Calculated properties

r2SCAN meta-GGA gives a random alloy of Sn0.619Zr0.381O2 (space group P42/mnm) an energy of formation of -2.54 eV/atom.
PET-MAD-S 1.6 (machine-learned potential) predicts that Ga7AlAs2Sb6 (space group R3m) has an energy of formation of -0.27 eV/atom.
DFT (PBEsol) predicts that NbVMoAl (space group Ama2) has an energy of formation of -0.16 eV/atom.
HSE06 hybrid DFT predicts that CdPb2HgS3Se (space group Pm) has an energy of formation of -0.47 eV/atom.
r2SCAN+U gives Cs2NpF8 (space group I4/mmm) an energy of formation of -3.14 eV/atom.
r2SCAN meta-GGA predicts that CaCu5P2 (space group Immm) has an energy of formation of -0.39 eV/atom.
DFT (PBEsol) gives HfZr2Ag (space group P4/mmm) an energy of formation of -0.11 eV/atom.
r2SCAN meta-GGA gives SmNiSi2 (space group Cmcm) an energy of formation of -0.88 eV/atom.
DFT (PBEsol) predicts that CrTiHfN3 (space group P3m1) (remark: not the ground state) has an energy of formation of -1.41 eV/atom.
HSE06 hybrid DFT gives Rb2Ag2ZrSe4 (space group C222) an energy of formation of -1.13 eV/atom.
r2SCAN meta-GGA gives Rb3Li(BF4)4 (space group Pm) an energy of formation of -3.21 eV/atom.
r2SCAN meta-GGA predicts that Cu3Te2 (space group P2_1/m) has an energy of formation of -0.06 eV/atom.
MACE-MPA-0 (machine-learned potential) gives Pb3TaHf2O9 (space group P-3m1) an energy of formation of -2.57 eV/atom.
r2SCAN+rVV10 predicts that Er2CTe (space group R-3m) has an energy of formation of -1.14 eV/atom.
r2SCAN meta-GGA predicts that CoAuAg2 (space group R3m) has an energy of formation of 0.19 eV/atom.
r2SCAN meta-GGA gives CeAgAu (space group P-6m2) an energy of formation of -0.54 eV/atom.
r2SCAN meta-GGA gives Hf3TiPt2N (space group Immm) an energy of formation of -1.23 eV/atom.
LAK predicts that ZrTiPt2Si2 (space group P-4m2) has an energy of formation of -1.04 eV/atom.
r2SCAN+D3(BJ)-ATM predicts that TaW2CN2 (space group Cm) has an energy of formation of -0.65 eV/atom.
r2SCAN meta-GGA gives ThTi6N2 (space group P1) an energy of formation of -0.92 eV/atom.
DFT (PBEsol) gives Sc2RhSn (space group P4/mmm) an energy of formation of -0.80 eV/atom.
r2SCAN+SOC gives PtAgHg3Cu3 (space group Pmmm) (remark: doubtful: it includes the strain energy of another functional's geometry) an energy of formation of 0.08 eV/atom.
HSEsol gives Al5As3S3 (space group Pmm2) an energy of formation of -0.85 eV/atom.
r2SCAN+rVV10 predicts that Sr2TeSe (space group R-3m) has an energy of formation of -2.20 eV/atom.